First-principles data

Cr3GaO8Zn2 [R-3m] | r2SCAN meta-GGA | total spin moment 0.00 μB/formula unit
CrCo5 [C2/m] | r2SCAN meta-GGA | total spin moment 5.30 μB/formula unit
AgGdTe2 [P-421m] | HSE06 hybrid DFT (remark: the magnetic order is undecided) | total spin moment 0.00 μB/formula unit
Ba2MoO6Sc [Fm-3m] | GGA-PBE | total spin moment 0.00 μB/formula unit
Br6Na2Te [R-3] | rev-vdW-DF2 | total spin moment 0.00 μB/formula unit
CoMo4Ta5 [P4/mmm] | r2SCAN meta-GGA (remark: the magnetic order is undecided) | total spin moment 1.22 μB/formula unit
iron thiogallate (FeGa2S4) [P-42m] | r2SCAN meta-GGA (remark: not the ground state) | total spin moment 4.00 μB/formula unit
RuS8Ta3 [Imm2] | optB86b-vdW | total spin moment 0.00 μB/formula unit
Ag3ClGeS3 [Cmc21] | r²SCAN+rVV10 | total spin moment 0.00 μB/formula unit
Cd2F9LiRb3 [P-3m1] | r2SCAN meta-GGA | total spin moment 1.00 μB/formula unit
Rh2FeSb [I4/mmm] | r2SCAN meta-GGA | total spin moment 3.59 μB/formula unit
Ca2Cl6Mg [C2/m] | r²SCAN+U+rVV10 | total spin moment 0.00 μB/formula unit
SrLa3Cu4O10 [Pm] | r2SCAN meta-GGA | total spin moment 0.00 μB/formula unit
O2Rb2Sn [P212121] | r2SCAN meta-GGA | total spin moment 0.00 μB/formula unit
Cu3V [P63/mmc] | OFR2 (remark: not the ground state) | total spin moment 1.94 μB/formula unit
Hg7In32CrSe24 [P1] | r²SCAN+rVV10 (remark: the magnetic order is undecided) | total spin moment 3.36 μB/formula unit
Ca2O6RhZn [C2/m] | MGGAC (remark: other calculations of this phase find no net moment) | total spin moment 3.00 μB/formula unit
Mo31O48S [R3] | r²SCAN+U | total spin moment 2.00 μB/formula unit
BiO2Se [P-1] | r²SCAN+rVV10 | total spin moment 0.00 μB/formula unit
K3Pb2Tl3 [R-3m] | r²SCAN+rVV10 | total spin moment 0.00 μB/formula unit
Gd2La2N3O [Pm] | r2SCAN meta-GGA (remark: another spin order may be lower) | total spin moment 14.10 μB/formula unit
In4Se4Sn [Pa-3] | r²SCAN0 | total spin moment 0.00 μB/formula unit
FeNi [Pm-3m] | GGA-PBEsol | total spin moment 3.48 μB/formula unit
CoCu3 [P-6m2] | r²SCAN-L (remark: other calculations of this phase find no net moment) | total spin moment 1.56 μB/formula unit